Simulation summary

[r²SCAN shifted to the HSE06 gap] CaPuTiO₆ (P3̄1c): long-wavelength refractive index = 2.18, high-frequency relative permittivity = 4.76, index of refraction n for 589 nm light = 2.29, birefringence in the long-wavelength limit = 0.333, 589 nm birefringence = 0.417, E_onset (direct absorption, α = 1/μm) = 2.57 eV
[HSE06 + SOC] RuB2 (Pmmn), holes: Seebeck coefficient at 900 K and a carrier concentration of 1e+18 cm⁻³ = 2 μV/K, Seebeck coefficient at 900 K and a carrier concentration of 1e+19 cm⁻³ = 2 μV/K, Seebeck coefficient at 900 K and a carrier concentration of 1e+20 cm⁻³ = 2 μV/K, Seebeck coefficient at 900 K and a carrier concentration of 1e+21 cm⁻³ = 2 μV/K
[r²SCAN with HSE06 band edges] a-ZrO₂/Pb₃W interface (remark: a learned potential made the glass; doubtful): p-type Schottky barrier height = 3.78 eV
[HSE06 hybrid DFT] C₂₀H₁₄I₂N₄O₂ (P1̄): calculated bandgap energy = 3.17 eV